largely disordered NiY gate on a-Al2O3, interfacial oxygen 2 nm⁻²
functional: r2SCAN meta-GGA
remark: a learned potential made the glass
workfunction of the detached gate metal: 2.904 eV
work of separation with slabs frozen at the interface geometry: 3.721 J/m^2

crystalline W3Zr gate on a-HfO2, interfacial oxygen 4.5 nm⁻²
functional: r2SCAN meta-GGA
remark: a learned potential made the glass
workfunction of the detached gate metal: 4.467 eV
work of separation with slabs frozen at the interface geometry: 3.727 J/m^2

Nb3Mn gate on a-Al2O3
functional: r2SCAN meta-GGA
remark: a learned potential made the glass
workfunction of the detached gate metal: 3.79 eV
work of separation with slabs frozen at the interface geometry: 2.76 J/m^2

crystalline Pb on amorphous Al2O3
functional: r2SCAN meta-GGA
remark: a learned potential made the glass
workfunction of the detached gate metal: 3.797 eV
work of separation with slabs frozen at the interface geometry: 0.400 J/m^2

Zr3Ir gate on a-Al2O3
functional: r2SCAN meta-GGA
remark: a learned potential made the glass
workfunction of the detached gate metal: 3.294 eV
work of separation with slabs frozen at the interface geometry: 3.381 J/m^2

BeW gate on a-ZrO2
functional: r2SCAN meta-GGA
remark: a learned potential made the glass
workfunction of the detached gate metal: 4.179 eV
work of separation with slabs frozen at the interface geometry: 3.149 J/m^2

NbTa on amorphous HfO2
functional: r2SCAN meta-GGA
remark: a learned potential made the glass
workfunction of the detached gate metal: 3.773 eV
work of separation with slabs frozen at the interface geometry: 3.357 J/m^2

largely disordered Sr gate on a-HfSiO4, interfacial oxygen 7 nm⁻²
functional: r2SCAN meta-GGA
remark: a learned potential made the glass
workfunction of the detached gate metal: 2.699 eV

Ba3Ti gate on a-ZrO2
functional: r2SCAN meta-GGA
remark: a learned potential made the glass
workfunction of the detached gate metal: 2.426 eV

crystalline NbTaN2 gate on a-ZrO2, interfacial oxygen 7 nm⁻²
functional: r2SCAN meta-GGA
remark: a learned potential made the glass
workfunction of the detached gate metal: 6.890 eV

crystalline ScWN2 on amorphous ZrO2 with 4.5 O/nm² between them
functional: r2SCAN meta-GGA
remark: a learned potential made the glass
workfunction of the detached gate metal: 5.457 eV

crystalline MoZrN2 gate on a-HfO2
functional: r2SCAN meta-GGA
remark: a learned potential made the glass
workfunction of the detached gate metal: 2.815 eV
work of separation with slabs frozen at the interface geometry: 2.456 J/m^2